We ran DFT-HSE06 on Ba2YAlO5 in P21/c and found that its computed band gap is 5.38 eV.